Simulation summary

- Cs3Br2F (Cmcm): r2SCAN+rVV10 distance to the next valence band 0.25 eV
- AgP3Se6 (C2): r2SCAN+rVV10 shifted to the HSE06 gap calculated onset above band gap 0.50 eV, onset of direct absorption at 10 per μm 2.22 eV, direct absorption at 589 nm 4.5 per μm, efficiency of an ideal solar cell 0.5 μm thick by direct absorption 17.2 %
- Pd8AgAl2 (Immm): DFT (r2SCAN) mean Bader basin volume (Pd) 17.5 Å³, mean Bader basin volume (Ag) 14.9 Å³, mean Bader basin volume (Al) 6.1 Å³
- W3Mo (Fm-3m): DFT (r2SCAN) density 16.99 g/cm³, energy above competing phases 2 meV/atom, cohesive energy 7.39 eV/atom, states at Fermi level 0.45 per eV per atom
- Cu2HgSnTe2S2 (C2), temp. 300 K: r2SCAN+rVV10 frequency below which heat is carried (50%) 22 cm-1, frequency below which heat is carried (90%) 72 cm-1
- Mg5PdSn (P4/mmm): DFT (r2SCAN) electrons per atom (filled shells, Pd 4d) 9.7, band centre from the Fermi level (filled shells, Pd 4d) -3.02 eV, electrons per atom (filled shells, Sn 5s) 1.8, band centre from the Fermi level (filled shells, Sn 5s) -7.67 eV, electrons per atom (filled shells, Sn 5p) 4.5, band centre from the Fermi level (filled shells, Sn 5p) -2.51 eV
- MnSc2Se2S2 (Cm): hybrid DFT (HSE06) calculated band gap 1.77 eV
- CaLa2SnO6 (R3): DFT (PBEsol) hole mass (harmonic mean over directions) 1.477 m_e, shear modulus (Hill average) 52.73 GPa, Young's modulus (Hill average) 135.7 GPa, elastic constant C11 227.7 GPa, elastic constant C12 113.8 GPa
- Cu2WTe4 (I-42m): DFT (r2SCAN) powder d 113 pm/V, largest d with pump and harmonic polarised alike 154 pm/V, Miller ratio 0.129 pm/V
- RbTl2ClF2 (P21/m): r2SCAN+rVV10 electron mass (along b) 0.56 m_e, electron mass (at 14° from [10−1]) 0.86 m_e, electron mass (at 12° from [101]) 1.7 m_e
- ZnNi2AsO6 (P1): r2SCAN+U shifted to the HSE06 gap refractive index at long wavelengths 2.33, electronic permittivity 5.45, refractive index at 589 nm 2.80, birefringence at long wavelengths 0.429, birefringence at 589 nm 0.975, onset of direct absorption at 1 per μm 2.19 eV
- ZrIn2Ga (100) surface (I4/mmm), 8.2 Å slab: DFT (PBEsol) density of states within about 0.2 eV of the Fermi level 0.759 states/eV per atom
- NbO(AsO4) (P4/n), temp. 300 K: DFT (r2SCAN) median free path (heat carriers) 35 nm, median speed (heat carriers) 3.1 km/s, median lifetime (heat carriers) 12 ps
- Sc5Pd4Sn (P4/mmm): DFT (r2SCAN) states at the Fermi level per eV per atom of its element (Sc 3d) 0.77, states at the Fermi level per eV per atom of its element (Pd 4d) 0.19, states at the Fermi level per eV per atom of its element (Sn 5s) 0.051, states at the Fermi level per eV per atom of its element (Sn 5p) 0.22
- In3Zr3TiS8 (R-3m): DFT (r2SCAN) states at the Fermi level per eV per atom of its element (In 5s) 0.047, states at the Fermi level per eV per atom of its element (In 5p) 0.30, states at the Fermi level per eV per atom of its element (Zr 4d) 0.95, states at the Fermi level per eV per atom of its element (Ti 3d) 1.77, states at the Fermi level per eV per atom of its element (S 3p) 0.12
- SrCuP (P63/mmc), (0001) surface, ending in half a plane of Sr over CuP: DFT (r2SCAN) surface energy 1.16 J/m²